{"compound": "ZnIr2S4", "space_group": "Fd-3m", "method": "r2SCAN", "per-axis u_rms of S at T = 0 K [pm]": 4.3, "per-axis u_rms of S at room temperature [pm]": 6.8, "per-axis u_rms of Zn at T = 0 K [pm]": 4.5, "per-axis u_rms of Zn at room temperature [pm]": 9.0, "per-axis u_rms of Ir at T = 0 K [pm]": 2.6, "per-axis u_rms of Ir at room temperature [pm]": 5.8}
{"compound": "ScGaO3", "space_group": "C2/c", "method": "r2SCAN", "per-axis u_rms of O at T = 0 K [pm]": 5.4, "per-axis u_rms of O at room temperature [pm]": 7.6, "per-axis u_rms of Sc at T = 0 K [pm]": 4.1, "per-axis u_rms of Sc at room temperature [pm]": 6.7, "per-axis u_rms of Ga at T = 0 K [pm]": 3.6, "per-axis u_rms of Ga at room temperature [pm]": 6.5}
{"compound": "Cu2SiS3", "space_group": "Cmc21", "method": "r2SCAN", "per-axis u_rms of Si at T = 0 K [pm]": 4.8, "per-axis u_rms of Si at room temperature [pm]": 8.0, "per-axis u_rms of S at T = 0 K [pm]": 4.9, "per-axis u_rms of S at room temperature [pm]": 8.6, "per-axis u_rms of Cu at T = 0 K [pm]": 5.2, "per-axis u_rms of Cu at room temperature [pm]": 11.6}